compound	symmetry	theory	result
As1 Ta1	Immm	AM05	unit-cell volume (8 atoms) 138.0 Å³; volume per atom 17.25 Å³
Fe1 K1 O1 Se1	Ima2	DFT (r2SCAN)	unit-cell volume 352.3 Å³; number of formula units Z 4
Sb6Se2Te7	C2/m	PET-OMat-S+D3(BJ) (machine-learned potential)	unit-cell volume 916.6 Å³; number of atoms in the cell 30; volume per atom 30.55 Å³
Pt3Ag	P-6m2	DFT (r2SCAN)	unit-cell volume (4 atoms) 62.82 Å³
Al1 Cd3 Pt4	I4/mmm	r²SCAN+SOC	unit-cell volume (16 atoms) 261.2 Å³; volume per atom 16.33 Å³
Cu2 Ni1 Rh1	Fm-3m	DFT (r2SCAN)	unit-cell volume 191.5 Å³; number of atoms in the cell 16
Cd1 Mg2 N2	I4/mmm	DFT (r2SCAN)	unit-cell volume (Z = 2) 128.9 Å³
Heusler Co2FeGe	Fm-3m	r²SCAN+rVV10	unit-cell volume 183.8 Å³; number of formula units Z 4
TaWB2	Pmmn	DFT (r2SCAN)	unit-cell volume 86.16 Å³; number of atoms in the cell 8
InGaAlP3	P3m1	DFT (LDA)	unit-cell volume 128.9 Å³; number of atoms in the cell 6; volume per atom 21.48 Å³
Ba2 O6 Pd1 Zr1	Fm-3m	LC-ωPBE	unit-cell volume (Z = 4) 535.3 Å³; volume per atom 13.38 Å³
Al3 Cu1 Mo4	P3m1	r²SCAN+SOC	unit-cell volume 120.8 Å³; number of atoms in the cell 8; volume per atom 15.10 Å³
Ti3 Zn4	R-3	DFT (r2SCAN)	unit-cell volume (hexagonal axes, 42 atoms) 632.5 Å³
Ge2 Sb1 Sc1 Te5	Cm	optB88-vdW	unit-cell volume 575.5 Å³; number of atoms in the cell 18; volume per atom 31.97 Å³
Ca14Si19	R-3c	DFT (r2SCAN)	unit-cell volume (hexagonal axes, Z = 6) 4433 Å³
Cu2Co2TeO6	C2/m	DFT-PBEsol	unit-cell volume 276.3 Å³; number of atoms in the cell 22; volume per atom 12.56 Å³
Ir1 Nb3 Ni3 Si5	R3m	DFT-PBEsol	unit-cell volume (hexagonal axes, 36 atoms) 539.0 Å³
Bi1 Cu1 S3 Sr1	Cmcm	DFT-PBEsol	unit-cell volume (24 atoms) 524.9 Å³
Cu1 W1	R-3m	EAM (force field)	unit-cell volume (hexagonal axes, Z = 3) 90.88 Å³
Ag2 Cr3 Nb1 S8	C2	DFT (r2SCAN)	unit-cell volume (28 atoms) 540.4 Å³; volume per atom 19.30 Å³
Cu1 Na3 O2	Ibam	DFT (r2SCAN)	unit-cell volume 322.6 Å³; number of formula units Z 4; volume per atom 13.44 Å³
Au1 Cd1 K1 S2	P2/c	PET-MAD-S 1.6 (machine-learned potential)	unit-cell volume 261.7 Å³; number of atoms in the cell 10
Ge2BiSbSe5	R3m	rev-vdW-DF2	unit-cell volume (hexagonal axes) 708.8 Å³; number of atoms in the cell 27
La2LuSn2	Immm	r²SCAN+D3(BJ)-ATM	unit-cell volume (10 atoms) 313.4 Å³